compound; symmetry; theory; real part of the dielectric constant at a wavelength of 633 nm; imaginary part of the dielectric constant at a wavelength of 633 nm
Y3PtAg2; P-3m1; r2SCAN; -3.6; 6.0
La2Rh2AuSi3; Amm2; r2SCAN; 2.1; 14
Li4Ag4Au; I4/mmm; r2SCAN; -17; 6.0
Hf2TaZn6; P6/mmm; r2SCAN; 2.0; 18